Compound	Space group	Case	Method	Average volume per atom [Å³ per atom]
intermetallic Ba2Ag3Zn2	No. 12	-	r2SCAN meta-GGA	27
Ga4AlP2As3	Imm2	-1.2% biaxial strain in the (010) plane	DFT (PBEsol)	21
silver manganese plutonium oxide AgMnPuO6	No. 163	-	r2SCAN+U	13
strontium niobium vanadium oxide SrNbVO6	No. 14	-	r2SCAN meta-GGA	14